HP-Bi2O3 (P31c), +1.6% biaxial strain in the (0001) plane by r2SCAN => strain normal to the (0001) plane -0.193 %
manganese selenide (MnSe) (P-3m1), +1% biaxial strain parallel to (0001) by r²SCAN+rVV10 => strain normal to the (0001) plane -0.639 %